We ran MACE-MPA-0 (machine-learned potential) on MgAg2 (Cmcm) and found that its unit cell volume is 220.4 Å³ and its number of formula units Z is 4.
When CaCoS2O8 (C2/m) is calculated with r2SCAN+rVV10, the volume of the conventional unit cell (24 atoms) is 289.4 Å³ and the volume per atom is 12.06 Å³.
We ran SevenNet-l3i5 (machine-learned potential) on InScAl$_2$O$_6$ (R3) and found that its volume of the conventional unit cell (hexagonal axes, Z = 3) is 309.2 Å³.
We ran GGA-PBEsol on lutetium oxyselenide (P-3m1) and found that its conventional cell volume is 79.38 Å³, its number of atoms in the cell is 5 and its volume per atom is 15.88 Å³.
We ran MS-B86bl on BaAg$_2$Ga (R-3m) and found that its conventional cell volume (hexagonal axes) is 323.0 Å³ and its number of formula units Z is 3.
We ran r²SCAN on Au2HgSiTe4 (I-42m) and found that its unit cell volume (16 atoms) is 495.4 Å³.
When NaCr(CO3)(SO4) (P21) is calculated with r2SCAN+U, the cell volume V (Z = 2) is 277.6 Å³ and the volume per atom is 12.62 Å³.
We ran GGA-PBEsol on cadmium zirconate (Pnma) and found that its unit cell volume is 250.3 Å³ and its number of formula units Z is 4.
When Pd6Ni (C2/m) is calculated with EAM (force field), the cell volume (Z = 2) is 200.5 Å³.
We ran r2SCAN+rVV10 on Bi$_2$PdO$_4$ (I4mm) and found that its conventional cell volume (Z = 2) is 219.0 Å³.
When trititanium pentoxide (Cmcm) is calculated with r2SCAN+U, the cell volume is 374.4 Å³, the number of formula units Z is 4 and the volume per atom is 11.70 Å³.
We ran MS2 on SnC (Fm-3m) and found that its unit-cell volume (Z = 4) is 105.8 Å³.
When WO3 (Cmcm) is calculated with PBE+U, the unit cell volume is 230.0 Å³, the number of formula units Z is 4 and the volume per atom is 14.37 Å³.
We ran GGA-PBEsol on Pd$_3$Se$_4$ (C2/m) and found that its unit cell volume (Z = 2) is 264.8 Å³.
When Ra2MgNpO6 (Fm-3m) is calculated with r²SCAN, the cell volume (40 atoms) is 608.0 Å³.
When cesium manganese bromide (P6$_3$/mmc) is calculated with WC (remark: not the ground state), the unit cell volume (Z = 2) is 312.6 Å³.
We ran GGA-PBEsol on PbZn$_4$S$_5$ (I4/mmm) and found that its cell volume V is 361.5 Å³, its number of atoms in the cell is 20 and its volume per atom is 18.07 Å³.
We ran B3LYP on CaGe$_3$Se$_4$ (P1) and found that its unit-cell volume is 224.6 Å³ and its number of formula units Z is 1.
We ran MACE-MPA-0+D3(BJ) (machine-learned potential) on cesium tetrafluoromanganate(II) (Fmmm) and found that its unit cell volume is 575.4 Å³ and its number of formula units Z is 4.
When VMoGe$_4$ (Cmmm) is calculated with DFT-LDA, the cell volume is 173.2 Å³ and the number of atoms in the cell is 12.
When Rb$_5$Li$_6$B$_{11}$O$_{22}$ (C2) is calculated with r²SCAN, the unit cell volume is 1089 Å³ and the number of formula units Z is 2.
When MgZn$_2$O$_3$ (I-4m2) is calculated with rigid-ion Morse (force field), the volume of the unit cell is 141.7 Å³ and the number of formula units Z is 2.
When Ga$_2$Al$_3$PBi$_4$ (R3m) is calculated with PET-OMat-S (machine-learned potential), the volume of the unit cell (hexagonal axes, Z = 3) is 923.8 Å³.
We ran HSE on Cu3PSe4 (Pmn21) and found that its cell volume (16 atoms) is 332.8 Å³.
We ran HSE on lithium hexafluorogermanate (Fm-3m) and found that its unit cell volume (Z = 4) is 430.6 Å³.
We ran GGA-PBEsol on Cu (Fm-3m) and found that its unit cell volume is 45.75 Å³ and its number of atoms in the cell is 4.
When NbZr$_2$ (P6/mmm) is calculated with SevenNet-0 (machine-learned potential), the volume of the conventional unit cell (3 atoms) is 63.58 Å³.
We ran r²SCAN on zinc hexafluorostannate (Fm-3m) and found that its conventional cell volume is 502.7 Å³ and its number of atoms in the cell is 32.
We ran MACE-MPA-0+D3(BJ) (machine-learned potential) on Pb$_3$Sc$_4$O$_9$ (R-3m) and found that its unit cell volume (hexagonal axes, 48 atoms) is 673.2 Å³.
When PbMoF$_6$ (R-3) is calculated with SevenNet-0 (machine-learned potential), the conventional cell volume (hexagonal axes, 24 atoms) is 463.4 Å³.
We ran GGA-PBEsol on Mn$_3$Ir$_3$Co$_3$Pb$_2$Si (Imm2) and found that its unit cell volume (24 atoms) is 336.6 Å³.
When RhSeI (P3m1) is calculated with r2SCAN+D4, the volume of the conventional unit cell is 73.98 Å³, the number of formula units Z is 1 and the volume per atom is 24.66 Å³.